DFT results

Crystal  Symmetry  Functional  Result
Tm2Ni2Al  Immm, no. 71  r2SCAN meta-GGA  energy above the hull (EAH) 0.0 meV per atom; total DOS at the Fermi energy 0.54 per eV per atom; unrenormalised electronic heat capacity coefficient 6.30 mJ/(mol K²); theoretical density 9.00 g/cc
Y5ZnBi2  Pnma, no. 62  r2SCAN+rVV10  energy above the hull (EAH) 0.0 meV per atom; cohesive energy Ec 4.27 eV/atom; total DOS at the Fermi energy 0.42 per eV per atom; unrenormalised electronic heat capacity coefficient 8.00 mJ/(mol K²); theoretical density 6.84 g/cc; formation energy per atom including spin-orbit coupling -0.685 eV/atom
Heusler Pd2ZrAl  Fm-3m  r2SCAN meta-GGA  energy above the hull (EAH) 27 meV per atom; cohesive energy Ec 5.20 eV/atom; total DOS at the Fermi energy 0.64 per eV per atom; unrenormalised electronic heat capacity coefficient 6.08 mJ/(mol K²); theoretical density 8.30 g/cc
Rb4KCd3F12  Im-3m, no. 229  r2SCAN meta-GGA  energy above the hull (EAH) 16 meV per atom; cohesive energy Ec 3.50 eV/atom; total DOS at the Fermi energy 0.29 per eV per atom; unrenormalised electronic heat capacity coefficient 13.6 mJ/(mol K²); theoretical density 4.35 g/cc
AgCr2S4  Fd-3m  r2SCAN meta-GGA  energy above the hull (EAH) 5 meV per atom; cohesive energy Ec 3.89 eV/atom; total DOS at the Fermi energy 0.37 per eV per atom; unrenormalised electronic heat capacity coefficient 6.16 mJ/(mol K²); theoretical density 4.33 g/cc
La2Pt4In5  Fmmm, no. 69  r2SCAN meta-GGA  energy above the hull (EAH) 141 meV per atom; cohesive energy Ec 4.63 eV/atom; total DOS at the Fermi energy 0.34 per eV per atom; unrenormalised electronic heat capacity coefficient 8.8 mJ/(mol K²); theoretical density 10.79 g/cc; formation energy per atom including spin-orbit coupling -0.735 eV/atom
VFe2Ir5  Fmm2, no. 42  r2SCAN meta-GGA  energy above the hull (EAH) 107 meV per atom; cohesive energy Ec 6.47 eV/atom; total DOS at the Fermi energy 0.71 per eV per atom; unrenormalised electronic heat capacity coefficient 13.28 mJ/(mol K²); theoretical density 17.2 g/cc; formation energy per atom including spin-orbit coupling -0.273 eV/atom
ZrRu4Al3  P4/mmm  r2SCAN meta-GGA  energy above the hull (EAH) 0.0 meV per atom; cohesive energy Ec 5.94 eV/atom; total DOS at the Fermi energy 0.73 per eV per atom; unrenormalised electronic heat capacity coefficient 13.84 mJ/(mol K²); theoretical density 8.36 g/cc
Au2Zn  P63/mmc, no. 194  r2SCAN meta-GGA  energy above the hull (EAH) 14 meV per atom; cohesive energy Ec 2.94 eV/atom; total DOS at the Fermi energy 0.27 per eV per atom; unrenormalised electronic heat capacity coefficient 1.89 mJ/(mol K²); theoretical density 15.51 g/cc; formation energy per atom including spin-orbit coupling -0.169 eV/atom
Zn8In  I4/mmm  r2SCAN meta-GGA  energy above the hull (EAH) 74 meV per atom; cohesive energy Ec 1.50 eV/atom; total DOS at the Fermi energy 0.28 per eV per atom; unrenormalised electronic heat capacity coefficient 5.94 mJ/(mol K²); theoretical density 7.53 g/cc
SrIn2NpCl8  P2/m  r2SCAN+rVV10  energy above the hull (EAH) 122 meV per atom; cohesive energy Ec 3.84 eV/atom; total DOS at the Fermi energy 0.32 per eV per atom; unrenormalised electronic heat capacity coefficient 9.1 mJ/(mol K²); theoretical density 4.25 g/cc; formation energy per atom including spin-orbit coupling -1.938 eV/atom
Ta5Nb2Fe  Pbam, no. 55  r2SCAN meta-GGA  energy above the hull (EAH) 57 meV per atom; cohesive energy Ec 7.14 eV/atom; total DOS at the Fermi energy 0.93 per eV per atom; unrenormalised electronic heat capacity coefficient 17.60 mJ/(mol K²); theoretical density 13.84 g/cc; formation energy per atom including spin-orbit coupling 0.023 eV/atom
Mg4RhAu2  R-3m, no. 166  r2SCAN meta-GGA  energy above the hull (EAH) 5 meV per atom; cohesive energy Ec 3.28 eV/atom; total DOS at the Fermi energy 0.38 per eV per atom; unrenormalised electronic heat capacity coefficient 6.23 mJ/(mol K²); theoretical density 7.73 g/cc; formation energy per atom including spin-orbit coupling -0.567 eV/atom
SrPdAl3  Cmcm  r2SCAN meta-GGA  energy above the hull (EAH) 13 meV per atom; cohesive energy Ec 3.91 eV/atom; total DOS at the Fermi energy 0.28 per eV per atom; unrenormalised electronic heat capacity coefficient 3.30 mJ/(mol K²); theoretical density 4.41 g/cc
MgNi2Al2  P4/mbm, no. 127  r2SCAN meta-GGA  energy above the hull (EAH) 81 meV per atom; cohesive energy Ec 4.10 eV/atom; total DOS at the Fermi energy 0.32 per eV per atom; unrenormalised electronic heat capacity coefficient 3.75 mJ/(mol K²); theoretical density 4.83 g/cc
Cs2PaUSe4  P2/m  r2SCAN+rVV10  energy above the hull (EAH) 4 meV per atom; cohesive energy Ec 4.74 eV/atom; total DOS at the Fermi energy 0.36 per eV per atom; unrenormalised electronic heat capacity coefficient 6.80 mJ/(mol K²); theoretical density 6.67 g/cc; formation energy per atom including spin-orbit coupling -1.575 eV/atom
Pt4GaBi5  C2/m  r2SCAN meta-GGA  energy above the hull (EAH) 119 meV per atom; cohesive energy Ec 3.94 eV/atom; total DOS at the Fermi energy 0.42 per eV per atom; unrenormalised electronic heat capacity coefficient 9.9 mJ/(mol K²); theoretical density 12.81 g/cc; formation energy per atom including spin-orbit coupling -0.165 eV/atom
MgAm6WO12  R-3, no. 148  r2SCAN+U  energy above the hull (EAH) 95 meV per atom; total DOS at the Fermi energy 0.28 per eV per atom; unrenormalised electronic heat capacity coefficient 13.4 mJ/(mol K²); theoretical density 10.39 g/cc; density of states at the Fermi level with spin-orbit coupling 0.31 per eV per atom
Sr2CoPdIn4  Amm2, no. 38  r2SCAN meta-GGA  energy above the hull (EAH) 128 meV per atom; cohesive energy Ec 3.20 eV/atom; total DOS at the Fermi energy 0.44 per eV per atom; unrenormalised electronic heat capacity coefficient 8.24 mJ/(mol K²); theoretical density 6.71 g/cc
TiV2Te6  C2/m, no. 12  r2SCAN+rVV10  energy above the hull (EAH) 67 meV per atom; cohesive energy Ec 3.89 eV/atom; total DOS at the Fermi energy 0.44 per eV per atom; unrenormalised electronic heat capacity coefficient 9.36 mJ/(mol K²); theoretical density 6.43 g/cc; formation energy per atom including spin-orbit coupling -0.573 eV/atom
Zr2Ta3Si4  P21/c, no. 14  r2SCAN meta-GGA  energy above the hull (EAH) 0.0 meV per atom; cohesive energy Ec 6.86 eV/atom; total DOS at the Fermi energy 0.30 per eV per atom; unrenormalised electronic heat capacity coefficient 6.30 mJ/(mol K²); theoretical density 9.36 g/cc; formation energy per atom including spin-orbit coupling -0.867 eV/atom
BaAcPd2P2  P-3m1  r2SCAN meta-GGA  energy above the hull (EAH) 0.0 meV per atom; cohesive energy Ec 4.68 eV/atom; total DOS at the Fermi energy 0.24 per eV per atom; unrenormalised electronic heat capacity coefficient 3.36 mJ/(mol K²); theoretical density 7.48 g/cc; formation energy per atom including spin-orbit coupling -1.256 eV/atom
Sc5Mg4Zn2  Pbam, no. 55  r2SCAN meta-GGA  energy above the hull (EAH) 22 meV per atom; cohesive energy Ec 2.87 eV/atom; total DOS at the Fermi energy 0.87 per eV per atom; unrenormalised electronic heat capacity coefficient 22.4 mJ/(mol K²); theoretical density 3.16 g/cc
Ba2CaPt2  Immm, no. 71  r2SCAN meta-GGA  energy above the hull (EAH) 101 meV per atom; cohesive energy Ec 4.24 eV/atom; total DOS at the Fermi energy 0.49 per eV per atom; unrenormalised electronic heat capacity coefficient 5.75 mJ/(mol K²); theoretical density 7.56 g/cc; formation energy per atom including spin-orbit coupling -0.688 eV/atom